Computed values

crystal; space group; case; theory; remark; result
Ca₂IrGa₇; P4̄m2, tetragonal; -; r²SCAN; -; "plasma frequency ω_p 4.70 eV; root mean square (RMS) electron velocity on the Fermi surface 6.74 ×10⁵ m/s; resistivity–mean free path product (ρλ) 16.1 ×10⁻¹⁶ Ω m²; lowest Drude plasma frequency 2.60 eV; maximum plasma frequency 5.46 eV; electrical resistivity times electron mean free path (ρ·λ) for transport along the best axis 12.1 ×10⁻¹⁶ Ω m²"
4H-silicon carbide; -; O substituting for C paired with O at an interstitial site; r²SCAN; -; "E_b (energy released on pairing) for (O_C–Oᵢ)•• formed from O_C•• + Oᵢ× 1.03 eV; E_b (energy released on pairing) for (O_C–Oᵢ)× formed from O_C× + Oᵢ× 4.77 eV"
RaCrS₂; P4/nmm, tetragonal; -; PBEsol; without LO-TO splitting; ω_max(Γ) 320 1/cm
In₃SnBi₄; C2/m, monoclinic; -; r²SCAN+rVV10; -; "bare intraband plasma frequency ħω_p 5.74 eV; unscreened plasma energy (minimum over polarisation directions) 4.57 eV; position of the lowest plasmon resonance 12.86 eV; plasmonic figure of merit −ε′/ε″ at 633 nm 0.79; solar-weighted absorptance of an optically thick sample 22 %; visible light transmittance of a 10 nm film 15 %"
Si₀.₈₅Ca₀.₁₅O₀.₇₀₅N₀.₇₆₃ glass; -; -; r²SCAN+rVV10; "a learned potential made the glass; this method failed its lab check; its conductivities tend to be low"; "κ_AF at 300 K 1.07 W/m·K; thermal diffusivity at 300 K 0.535 mm²/s"
KNaPaI₆; P3̄1c, trigonal; -; r²SCAN+rVV10; -; "theoretical direct gap E_g^dir 1.15 eV; theoretical E_g (with SOC) 0.94 eV"
CoRhGa2; P4/mmm; -; r²SCAN; -; largest spin magnetic moment in an atom-centered sphere 1.26 μB
SmCuCd; P6̄2m, hexagonal; -; r²SCAN; -; "Re(ε) at 633 nm 0.47; imaginary dielectric function ε_2(633 nm) 18"